[r²SCAN+rVV10 with HSE06 band edges] Pd2Si(10-10) [P-62m] deposited on SrCN2(01-12) [R-3m] (remark: this method failed a lab check: a barrier's change between two metals on one substrate): electron barrier = 2.50 eV, hole barrier = 1.91 eV
[r²SCAN+rVV10 with HSE06 band edges] MoP(10-10) [P-6m2] deposited on ScAlN2(010) [Pmc2_1] [wurtzite (10-10)], lattice match 2 (remark: this method failed a lab check: a barrier's change between two metals on one substrate): electron barrier = 1.15 eV, hole barrier = 3.06 eV